Calculated properties

Q: What does r²SCAN give for Rh2TaSi (I4/mmm)?
A: The main component Vzz of the EFG tensor at Rh is 1.14 ×10²¹ V/m², the asymmetry parameter η of the Rh EFG tensor is 0.00, the main component Vzz of the EFG tensor at Ta is -0.85 ×10²¹ V/m², the asymmetry parameter η of the Ta EFG tensor is 0.00, the size of the Ta NMR quadrupolar coupling CQ is 65.2 MHz and the highest-frequency Ta NQR line is 14.0 MHz.

Q: What does r²SCAN give for CaF2 (Pnma)?
A: The main component Vzz of the EFG tensor at Ca is -1.80 ×10²¹ V/m², the asymmetry parameter η of the Ca EFG tensor is 0.66, the size of the Ca NMR quadrupolar coupling CQ is 1.78 MHz and the highest-frequency Ca NQR line is 0.364 MHz.

Task: estimate the r²SCAN result for LiBi2IrO6 (P21/c).
Answer: main component Vzz of the EFG tensor at Li -0.091 ×10²¹ V/m², asymmetry parameter η of the Li EFG tensor 0.95, size of the Li NMR quadrupolar coupling CQ 0.088 MHz, highest-frequency Li NQR line 0.050 MHz, main component Vzz of the EFG tensor at Bi -27.5 ×10²¹ V/m² and asymmetry parameter η of the Bi EFG tensor 0.07

Q: What does r2SCAN+rVV10 give for KHgRuCl6 (P312, trigonal)?
A: The main component Vzz of the EFG tensor at Cl is -14.6 ×10²¹ V/m², the size of the Cl NMR quadrupolar coupling CQ is 28.8 MHz and the highest-frequency Cl NQR line is 16.0 MHz.

Task: estimate the r2SCAN+rVV10 result for Bi6GeSe10 (R-3m, rhombohedral).
Answer: main component Vzz of the EFG tensor at Ge 0.31 ×10²¹ V/m², asymmetry parameter η of the Ge EFG tensor 0.00, size of the Ge NMR quadrupolar coupling CQ 1.48 MHz and highest-frequency Ge NQR line 0.246 MHz

Q: What does r²SCAN give for Pt4AuSe8 (F-43m, cubic)?
A: The main component Vzz of the EFG tensor at Au is 0.00 ×10²¹ V/m².

Q: What does r2SCAN+U give for Na2MnSiO4 (Pc, monoclinic)?
A: The main component Vzz of the EFG tensor at Mn is -1.11 ×10²¹ V/m², the asymmetry parameter η of the Mn EFG tensor is 0.90, the size of the Mn NMR quadrupolar coupling CQ is 8.85 MHz, the highest-frequency Mn NQR line is 2.38 MHz, the main component Vzz of the EFG tensor at Si is 0.134 ×10²¹ V/m² and the asymmetry parameter η of the Si EFG tensor is 0.58.

Q: What does r2SCAN+rVV10 give for Rb5GeP3 (Pnma, orthorhombic)?
A: The main component Vzz of the EFG tensor at Ge is 15.3 ×10²¹ V/m², the asymmetry parameter η of the Ge EFG tensor is 0.06, the size of the Ge NMR quadrupolar coupling CQ is 72.6 MHz and the highest-frequency Ge NQR line is 12.1 MHz.